We ran MACE-MPA-0 (machine-learned potential) on cubic Sr2MgBiO6 [Fm-3m, #225] and found that its unit cell volume (Z = 4) is 575.0 Å³ and its volume per atom is 14.37 Å³.
We ran DFT (r2SCAN) on tetragonal Gd4BiSbO4 [P4/mmm, #123] and found that its unit-cell volume is 205.6 Å³ and its number of atoms in the cell is 10.
We ran DFT-PBEsol on Zr3O4 [Amm2] and found that its cell volume (14 atoms) is 161.8 Å³.
When tetragonal TiCoAl2 [P4/mmm, #123] is calculated with LAK, the unit cell volume is 55.80 Å³ and the number of formula units Z is 1.
When cubic potassium hexafluoroyttrate (K3YF6) [Fm-3m, #225] is calculated with DFT (r2SCAN), the unit-cell volume (Z = 4) is 795.6 Å³ and the volume per atom is 19.89 Å³.
When orthorhombic FrLi2Bi [Pmmn, #59] is calculated with r2SCAN+rVV10, the cell volume is 270.2 Å³ and the number of formula units Z is 2.
We ran DFT-PBE on orthorhombic BaSrSm2Se4S [Cmc2_1, #36] and found that its conventional cell volume is 1096 Å³, its number of atoms in the cell is 36 and its volume per atom is 30.45 Å³.
When rhombohedral Cd3Sn2SeTe4 [R3m, #160] is calculated with PET-OMat-S (machine-learned potential), the cell volume V (hexagonal axes) is 877.5 Å³ and the number of atoms in the cell is 30.